Calculated properties

compound & space group & theory & result \\
\hline
B20 FeSi & - & MACE-MPA-0 (machine-learned potential) & unit-cell volume 85.96 Å³; number of formula units Z 4 \\
Sr2NiFeO6 & P4/mmm & r²SCAN & unit-cell volume 110.1 Å³; number of atoms in the cell 10 \\
monoclinic ordered HgSe$_{0.4}$Te$_{0.6}$ & Cm, no. 8 & GGA-PBE & unit-cell volume (20 atoms) 686.9 Å³ \\
rhombohedral lithium strontium thulium selenide LiSr$_4$Tm$_3$Se$_8$ & R$\bar{3}$m, no. 166 & r²SCAN+rVV10 & unit-cell volume (hexagonal axes, 48 atoms) 1233 Å³; volume per atom 25.69 Å³ \\
LiAlS2 & I-42d & r²SCAN & unit-cell volume (16 atoms) 315.5 Å³ \\
monoclinic MgAs$_3$P & Pc, no. 7 & HSE & unit-cell volume 224.7 Å³; number of atoms in the cell 10; volume per atom 22.47 Å³ \\
monoclinic C$_{10}$H$_{14}$Cl$_2$N$_{10}$O & P2/c, no. 13 & r²SCAN+rVV10 & unit-cell volume 722.2 Å³; number of atoms in the cell 74 \\
hexagonal sodium zinc sulfide Na$_6$ZnS$_4$ & P6$_3$mc, no. 186 & r²SCAN+rVV10 & unit-cell volume (22 atoms) 463.1 Å³ \\